DFT results

When SrNiF6 (R-3, No. 148) is calculated with r2SCAN+U, the shear modulus is 10.5 GPa, the Young's modulus is 28.1 GPa, the Poisson ratio is 0.34, the density is 4.03 g/cm³, the hydrostatic bulk modulus is 29.2 GPa and the universal anisotropy index is 52.
When Y6As3PSe2 (C2/m) is calculated with r²SCAN, the shear modulus is 56.9 GPa, the Young's modulus is 139 GPa, the Poisson ratio is 0.22, the density is 5.43 g/cm³, the hydrostatic bulk modulus is 83.7 GPa and the universal anisotropy index is 0.58.
We ran r2SCAN+rVV10 on CaAl2As2 (R-3m, No. 166) and found that its shear modulus is 45 GPa and its Young's modulus is 109 GPa.
When Mg4MnS5 (C2/m, No. 12) is calculated with r²SCAN, the shear modulus is 55.0 GPa, the Young's modulus is 135 GPa, the Poisson ratio is 0.22, the density is 2.95 g/cm³, the hydrostatic bulk modulus is 80.7 GPa and the universal anisotropy index is 0.01.
When Zn4BeS5 (I-4, No. 82) is calculated with r²SCAN, the shear modulus is 41 GPa and the Young's modulus is 105 GPa.
When Sc2InC (R-3m, No. 166) is calculated with r²SCAN, the shear modulus is 53.2 GPa, the Young's modulus is 133 GPa, the Poisson ratio is 0.25, the density is 4.86 g/cm³, the hydrostatic bulk modulus is 89.1 GPa and the universal anisotropy index is 1.1.
When ordered ScSe0.2S0.8 (R-3m, No. 166) is calculated with r²SCAN, the shear modulus is 54.7 GPa, the Young's modulus is 139 GPa, the Poisson ratio is 0.27, the density is 3.94 g/cm³, the hydrostatic bulk modulus is 102 GPa and the universal anisotropy index is 1.5.
We ran r²SCAN on CaTi4Sn3O12 (Pmmn, No. 59) and found that its shear modulus is 46 GPa and its Young's modulus is 115 GPa.
When Ca3MgZn (Cmcm, No. 63) is calculated with r²SCAN, the shear modulus is 16.9 GPa, the Young's modulus is 41.5 GPa, the Poisson ratio is 0.23, the density is 2.27 g/cm³, the hydrostatic bulk modulus is 25.5 GPa and the universal anisotropy index is 0.71.
When RuPdZnAl (F-43m, No. 216) is calculated with r²SCAN, the shear modulus is 98.1 GPa, the Young's modulus is 252 GPa, the Poisson ratio is 0.28, the density is 9.21 g/cm³, the hydrostatic bulk modulus is 194 GPa and the universal anisotropy index is 0.17.
We ran r²SCAN on ordered Hf0.25Zr0.75O2 (P-1, No. 2) and found that its shear modulus is 95 GPa and its Young's modulus is 244 GPa.
We ran r²SCAN on CuCoZrS4 (Imma, No. 74) and found that its shear modulus is 39.3 GPa, its Young's modulus is 104 GPa, its Poisson ratio is 0.32, its density is 4.54 g/cm³, its hydrostatic bulk modulus is 97.8 GPa and its universal anisotropy index is 0.23.
When Sr2Sc2Bi2S (I4/mmm, No. 139) is calculated with r2SCAN+rVV10, the shear modulus is 24.9 GPa, the Young's modulus is 63.9 GPa, the Poisson ratio is 0.29, the density is 5.81 g/cm³, the hydrostatic bulk modulus is 49.4 GPa and the universal anisotropy index is 1.2.
When Mo2BC (molybdenum borocarbide) (Cmcm, No. 63) is calculated with GGA-PBEsol, the shear modulus is 201 GPa and the Young's modulus is 504 GPa. Measurements on it find a Young's modulus of 460 GPa (orthorhombic).
When Mg2CuGa3 (Pmm2, No. 25) is calculated with r²SCAN, the shear modulus is 19.3 GPa, the Young's modulus is 52.6 GPa, the Poisson ratio is 0.36, the density is 5.19 g/cm³, the hydrostatic bulk modulus is 57.5 GPa and the universal anisotropy index is 5.4.
When cation-ordered rock-salt lithium orthoniobate is calculated with r²SCAN, the shear modulus is 64.6 GPa, the Young's modulus is 161 GPa, the Poisson ratio is 0.24, the density is 3.99 g/cm³, the hydrostatic bulk modulus is 104 GPa and the universal anisotropy index is 0.90.
We ran r²SCAN on CoSnS (Pmn21, No. 31) and found that its shear modulus is 72.5 GPa, its Young's modulus is 180 GPa, its Poisson ratio is 0.24, its density is 6.97 g/cm³, its hydrostatic bulk modulus is 116 GPa and its universal anisotropy index is 0.78.
We ran r²SCAN on Sr3In2Sn2 (Immm) and found that its shear modulus is 23.9 GPa, its Young's modulus is 58.7 GPa, its Poisson ratio is 0.23, its density is 5.07 g/cm³, its hydrostatic bulk modulus is 35.6 GPa and its universal anisotropy index is 0.42.
When HfZrAgAu (P4mm) is calculated with r²SCAN, the shear modulus is 58.4 GPa, the Young's modulus is 153 GPa, the Poisson ratio is 0.31, the density is 12.2 g/cm³, the hydrostatic bulk modulus is 133 GPa and the universal anisotropy index is 0.77.
We ran r²SCAN on CaDy3CrMn3B16 (Pm, No. 6) and found that its shear modulus is 197 GPa and its Young's modulus is 437 GPa.
We ran r²SCAN on ordered Ca2Mg0.5Zn0.5Ga (R-3m, No. 166) and found that its shear modulus is 25.2 GPa, its Young's modulus is 61.6 GPa, its Poisson ratio is 0.22, its density is 3.17 g/cm³, its hydrostatic bulk modulus is 37.2 GPa and its universal anisotropy index is 1.5.
When ErCuS2 (Pnma, No. 62) is calculated with r²SCAN, the shear modulus is 35.1 GPa, the Young's modulus is 91.9 GPa, the Poisson ratio is 0.31, the density is 6.07 g/cm³, the hydrostatic bulk modulus is 80.3 GPa and the universal anisotropy index is 0.29. As measured, ErCuS2 (orthorhombic ErCuS2 type, P212121) has a density of 6 g/cm³ (X-ray density).
When NaSc5Ir4Au2 (P4/mmm, No. 123) is calculated with GGA-PBEsol, the shear modulus is 53 GPa and the Young's modulus is 137 GPa.
When Zr7Pt3 (P63mc, No. 186) is calculated with r²SCAN, the shear modulus is 34.8 GPa, the Young's modulus is 94.8 GPa, the Poisson ratio is 0.36, the density is 9.39 g/cm³, the hydrostatic bulk modulus is 114 GPa and the universal anisotropy index is 0.03.
When Ba2Cu3InGe4 (P-4m2, No. 115) is calculated with r²SCAN, the shear modulus is 37.6 GPa, the Young's modulus is 94.8 GPa, the Poisson ratio is 0.26, the density is 6.81 g/cm³, the hydrostatic bulk modulus is 66.3 GPa and the universal anisotropy index is 0.46.
We ran r2SCAN+rVV10 on Bi15Po2O16Cl15 (P4mm) and found that its shear modulus is 31 GPa and its Young's modulus is 77 GPa.
When Tl4CdV5O15Cl (P4, No. 75) is calculated with r²SCAN, the shear modulus is 17.6 GPa, the Young's modulus is 45.5 GPa, the Poisson ratio is 0.29, the density is 5.30 g/cm³, the hydrostatic bulk modulus is 26.1 GPa and the universal anisotropy index is 2.2.
When SrFeBP2O8(OH)2 (C2/c, No. 15) is calculated with r2SCAN+U, the shear modulus is 51.2 GPa, the Young's modulus is 128 GPa, the Poisson ratio is 0.25, the density is 3.48 g/cm³, the hydrostatic bulk modulus is 83.1 GPa and the universal anisotropy index is 0.60.
When Ca2Al2SiO7 (C2AS) (P-421m, No. 113) is calculated with r²SCAN, the shear modulus is 59 GPa and the Young's modulus is 150 GPa.
When Y6ZnIn2 (P-62m, No. 189) is calculated with r²SCAN, the shear modulus is 33.9 GPa, the Young's modulus is 84.5 GPa, the Poisson ratio is 0.25, the density is 5.35 g/cm³, the hydrostatic bulk modulus is 55.5 GPa and the universal anisotropy index is 0.36.
When ordered GeTe0.25Se0.75 (P3m1, No. 156) is calculated with r2SCAN+rVV10, the shear modulus is 21 GPa and the Young's modulus is 52 GPa.
When Y3CoNi2 (P4/mmm, No. 123) is calculated with r²SCAN, the shear modulus is 44.6 GPa, the Young's modulus is 114 GPa, the Poisson ratio is 0.27, the density is 6.37 g/cm³, the hydrostatic bulk modulus is 84.0 GPa and the universal anisotropy index is 0.24.